Y4HfC4N [I4/m] by DFT-r2SCAN -> unit-cell volume 303.7 Å³, number of atoms in the cell 20
Pd3Cd3As2 [Pm, #6] by PET-OMAD-S (machine-learned potential) (remark: doubtful: it relaxed to a cell whose proportions differ from the given one's by over 8%) -> unit-cell volume (8 atoms) 146.7 Å³
In2Te [Cmcm, #63] by DFT-r2SCAN -> unit-cell volume (12 atoms) 369.1 Å³, volume per atom 30.76 Å³
CaCd2Sb2 [P-3m1, #164] by DFT-PBE -> unit-cell volume 147.6 Å³, number of formula units Z 1
BaSrPd2Ga2 [P-3m1, #164] by MACE-MPA-0 (machine-learned potential) -> unit-cell volume 158.9 Å³, number of atoms in the cell 6
BaSc3Al8 [P3m1, #156] by DFT-PBEsol -> unit-cell volume 233.4 Å³, number of atoms in the cell 12
Sc4Al2O [I4/mmm, #139] by DFT-r2SCAN -> unit-cell volume (Z = 2) 271.6 Å³
FeAlGe [P4/nmm, #129] by DFT-r2SCAN -> unit-cell volume (Z = 2) 84.53 Å³, volume per atom 14.09 Å³
Y4Hf3ZrSb4 [C2/m, #12] by r2SCAN+rVV10 -> unit-cell volume 595.9 Å³, number of formula units Z 2, volume per atom 24.83 Å³
PdNi2AuIn6 [Pm, #6] by DFT-PBEsol -> unit-cell volume 190.4 Å³, number of atoms in the cell 10, volume per atom 19.04 Å³
Co2FeIn [Immm, #71] by MACE-MPA-0 (machine-learned potential) -> unit-cell volume (Z = 2) 106.9 Å³
Sc6Ni2RuIr3 [C2/m, #12] by DFT-r2SCAN -> unit-cell volume (Z = 2) 389.9 Å³
AgMnCl4 [C2/c, #15] by r2SCAN+U+rVV10 -> unit-cell volume 549.1 Å³, number of formula units Z 4
Zr6NiSn2 [P-62m, #189] by DFT-r2SCAN -> unit-cell volume (9 atoms) 193.7 Å³
C15H12N2O3 [P2_1, #4] by r2SCAN+rVV10 -> unit-cell volume (64 atoms) 635.5 Å³, volume per atom 9.930 Å³
K3ScV2O8 [P-3m1, #164] by DFT-r2SCAN -> unit-cell volume (Z = 1) 212.8 Å³
germanium monosulfide [Cmcm, #63] by r2SCAN+D4 -> unit-cell volume 193.5 Å³, number of atoms in the cell 8, volume per atom 24.19 Å³
Ta5Nb [P-3m1, #164] by MACE-MPA-0 (machine-learned potential) -> unit-cell volume 109.7 Å³, number of formula units Z 1
Ba4AlBi4 [P4_2/nmc, #137] by r2SCAN+rVV10 -> unit-cell volume 744.8 Å³, number of formula units Z 2
B2 CdY by rSCAN -> unit-cell volume 52.08 Å³, number of formula units Z 1
double perovskite La2MnTiO6 by DFT-r2SCAN -> unit-cell volume (Z = 2) 253.8 Å³, volume per atom 12.69 Å³
A15 tungsten by TM -> unit-cell volume (8 atoms) 128.9 Å³
Sr3Th2Sn2As6 [R-3m, #166] by r2SCAN+rVV10 -> unit-cell volume (hexagonal axes, Z = 3) 1116 Å³
YbTh31 [Pm-3m] by DFT-PBEsol -> unit-cell volume 969.3 Å³, number of formula units Z 1
Mg2Zr2Ag [I4/mmm, #139] by DFT-r2SCAN -> unit-cell volume (Z = 2) 211.2 Å³, volume per atom 21.12 Å³
KUSe3 [Pnma, #62] by r2SCAN+rVV10 -> unit-cell volume 597.6 Å³, number of formula units Z 4
lithium ditungstate [P-1, #2] by r2SCAN+rVV10 -> unit-cell volume 266.9 Å³, number of formula units Z 2
hcp metallic lithium by WC -> unit-cell volume 41.36 Å³, number of atoms in the cell 2, volume per atom 20.68 Å³
AlWCAs [P3m1, #156] by DFT-PBEsol -> unit-cell volume (Z = 1) 63.25 Å³, volume per atom 15.81 Å³
CrAl3 [I4/mmm, #139] by AM05 (remark: not the ground state) -> unit-cell volume (Z = 2) 111.7 Å³
Pb4S2SeTe [Pm, #6] by DFT-PBEsol -> unit-cell volume 230.1 Å³, number of formula units Z 1
Sr2ScIn3O8 [Cm, #8] by DFT-PBEsol -> unit-cell volume (Z = 2) 366.7 Å³